Task: estimate the r²SCAN result for AlAu₂La₂ (C2/m).
Answer: net spin magnetic moment including spin–orbit interaction 0.27 μB per formula unit

Task: estimate the r²SCAN result for BiRu₂Y₆ (Immm).
Answer: net spin magnetic moment including spin–orbit interaction 0.15 μB per formula unit

Q: What does r2SCAN+U+rVV10 give for Fe5(TeO3)6Cl2 (P1)?
A: The net spin magnetic moment including spin–orbit interaction is 13.99 μB per formula unit.